Calculated properties

Calculations on PbGeSSe (Pmn21, No. 31) with DFT-PBE yield a cell volume (Z = 2) of 208.3 Å³. With SevenNet-l3i5 (machine-learned potential), we obtain for CuNi3Sn2Sb (Cm, No. 8) a cell volume of 238.2 Å³ and a number of formula units Z of 2. With r2SCAN+U, we obtain for YAc2CoO6 (R-3, No. 148) a cell volume (hexagonal axes) of 405.0 Å³, a number of atoms in the cell of 30 and a volume per atom of 13.50 Å³. With vdW-DF-cx, we obtain for Mg4ZnSnSb2 (R3m, No. 160) a cell volume (hexagonal axes) of 603.1 Å³ and a number of formula units Z of 3. Calculations on Pt2Zn4AlSi (P-6m2) with DFT-r2SCAN yield a cell volume (Z = 1) of 121.8 Å³. Calculations on Mo4W5Ir3Pt3Al9 (P1, No. 1) with DFT-HSE06 yield a cell volume (Z = 1) of 361.9 Å³. Calculations on SrNb2V2O11 (Cm, No. 8) with r2SCAN+U yield a cell volume of 474.6 Å³ and a number of formula units Z of 2. With PET-OMat-S (machine-learned potential), we obtain for PbHgS2 (P3m1, No. 156) a cell volume of 125.7 Å³ and a number of atoms in the cell of 4. With DFT-r2SCAN, we obtain for Ru (P63/mmc) a cell volume of 54.37 Å³, a number of atoms in the cell of 4 and a volume per atom of 13.59 Å³. With optB88-vdW, we obtain for GeSi4C5 (R3m, No. 160) a cell volume (hexagonal axes) of 336.2 Å³ and a number of formula units Z of 3. Calculations on La2FeO4 (I4/mmm, No. 139) with DFT-PBEsol yield a cell volume (Z = 2) of 183.4 Å³. With r2SCAN+rVV10, we obtain for Sr2Zn3As2O2 (I4/mmm) a cell volume of 311.0 Å³ and a number of formula units Z of 2. With DFT-HSE06, we obtain for Mg4CdSnS6 (P2/m) a cell volume of 230.4 Å³ and a number of formula units Z of 1. With DFT-r2SCAN, we obtain for CrFeB2 (Amm2, No. 38) a cell volume (8 atoms) of 65.76 Å³. With DFT-r2SCAN, we obtain for Sc2NbZn (P4/mmm, No. 123) a cell volume (4 atoms) of 78.04 Å³. With DFT-r2SCAN, we obtain for SrSnO3 (Cmcm) a cell volume of 264.7 Å³ and a number of formula units Z of 4. With DFT-r2SCAN, we obtain for NaInO2 (R-3m) a cell volume (hexagonal axes, 12 atoms) of 148.3 Å³ and a volume per atom of 12.36 Å³. With r2SCAN+rVV10, we obtain for MoP (molybdenum monophosphide) (Cmcm, No. 63) a cell volume of 111.2 Å³, a number of atoms in the cell of 8 and a volume per atom of 13.90 Å³. With DFT-HSE06, we obtain for BaHoCuS3 (Cmcm, No. 63) a cell volume (24 atoms) of 551.8 Å³. With DFT-r2SCAN, we obtain for K4PaPu3O12 (I4/mmm, No. 139) a cell volume (Z = 2) of 632.4 Å³. Calculations on Ce4CNH2 (P2/m) with DFT-r2SCAN yield a cell volume (Z = 1) of 137.5 Å³. Calculations on NbW (P4/nmm) with DFT-PBEsol yield a cell volume of 131.5 Å³ and a number of atoms in the cell of 8. With bond-order (force field), we obtain for Cd2SeTe (F-43m, No. 216) a cell volume of 1959 Å³ and a number of formula units Z of 16. With DFT-HSE06, we obtain for Rh2NiCu4 (I4/mmm) (remark: doubtful: the cell isn't fully relaxed) a cell volume of 197.0 Å³ and a number of atoms in the cell of 14. Calculations on CsCl-type thallous iodide (Pm-3m, No. 221) with PW91 yield a cell volume of 77.41 Å³, a number of formula units Z of 1 and a volume per atom of 38.71 Å³. With r2SCAN+rVV10, we obtain for ZnInCl5 (C2/c, No. 15) a cell volume of 730.8 Å³, a number of atoms in the cell of 28 and a volume per atom of 26.10 Å³. Calculations on NaCa3Ta2O9 (P-3m1, No. 164) with DFT-PBEsol yield a cell volume (15 atoms) of 195.8 Å³ and a volume per atom of 13.06 Å³. With r2SCAN+U, we obtain for Sr2NiRhO6 (I4/m, No. 87) a cell volume (20 atoms) of 240.4 Å³. With DFT-r2SCAN, we obtain for MoNi2Cu (Pmmn, No. 59) a cell volume (8 atoms) of 94.88 Å³. Calculations on Zr2Ta2O9 (P2/m, No. 10) with DFT-r2SCAN yield a cell volume of 183.3 Å³ and a number of formula units Z of 1. With rev-vdW-DF2, we obtain for GaBN2 (Pmm2, No. 25) a cell volume of 91.26 Å³ and a number of atoms in the cell of 8. With DFT-r2SCAN, we obtain for PrFeO4 (P2/c) a cell volume (12 atoms) of 147.2 Å³.